Simulation summary

Formula & Space group & Case & Functional & Remark & Result \\
\hline
Ca$_3$C$_3$Se & P-6m2, #187 & - & r²SCAN & signs depend on the cell's orientation & second harmonic generation (SHG) coefficient d$_{22}$ -6.45 pm/V \\
A-site-ordered perovskite ErCu3Fe4O12 & - & - & r²SCAN+U & - & specific isochoric heat capacity c$_v$ at T = 298 K 0.491 J/g·K \\
LaFI$_2$ & R3m, #160 & - & RPA@r²SCAN & - & formation energy -2.74 eV per atom \\
GaSb/In$_{0.125}$Ga$_{0.875}$As$_{0.4375}$Sb$_{0.5625}$ heterojunction, coherently strained to (001)-oriented GaSb & - & - & HSE06+SOC & - & conduction band offset of In$_{0.125}$Ga$_{0.875}$As$_{0.4375}$Sb$_{0.5625}$ with respect to GaSb -0.438 eV; valence band offset of GaSb with respect to In$_{0.125}$Ga$_{0.875}$As$_{0.4375}$Sb$_{0.5625}$ 0.0964 eV; calculated E$_g$(GaSb) 0.589 eV; calculated E$_g$(In$_{0.125}$Ga$_{0.875}$As$_{0.4375}$Sb$_{0.5625}$) 0.247 eV \\
cubic NaBr (100) on top of orthorhombic Sb$_2$Se$_3$ (101), lattice match 2 & - & - & r²SCAN+rVV10 & - & interfacial work of separation 0.195 J/m^2; shortest nearest-neighbor distance across the interface 3.12 Å; interface dipole -0.0835 eV \\
Fe$_5$Co$_2$Al$_7$ & P4/mmm, #123 & - & r²SCAN+DMFT at 600 K with a fixed double counting, paramagnetic & - & DMFT-calculated electronic gap of the paramagnet 0.0 eV; largest DMFT instantaneous on-site magnetic moment (z component) 1.86 μ_B; largest long-lived local moment of the paramagnet along a single axis from dynamical mean-field theory 1.07 μ_B \\
Sc$_8$AsSe$_4$S$_3$ & R-3m, #166 & - & r²SCAN & - & per-atom electron population of the occupied Se(4p) states 4.8; barycentre of the filled part of the Se 4p band referenced to the Fermi energy -4.86 eV; per-atom electron population of the occupied S(3p) states 4.7; barycentre of the filled part of the S 3p band referenced to the Fermi energy -5.79 eV \\
calcium scandate & Fd-3m, #227 & - & diffusion Monte Carlo on cohesion (with LDA's fixed nodes) & - & cohesive energy E$_{coh}$ from diffusion quantum Monte Carlo 6.63 eV per atom \\
cubic perovskite rubidium magnesium chloride & - & biaxial ε$_∥$ = +1%, (110) plane & r²SCAN & without LO-TO splitting & highest Γ-point phonon frequency 265 cm⁻¹ \\
CeNF & P4/nmm, #129 & at T = 600 K & r²SCAN & - & frequency below which phonons contribute 50% of κ$_L$ 115 cm⁻¹; frequency below which phonons contribute 90% of κ$_L$ 423 cm⁻¹ \\
Ba6MgZnS8 & R32 & - & GGA-PBEsol & - & B$_0$ 45 GPa \\
Pb3SnS4 & P-1 & neutral S vacancy (next to 4 Pb and 2 Sn), 32-atom cell, from the pure elements & r²SCAN & doubtful & defect formation energy 2.18 eV \\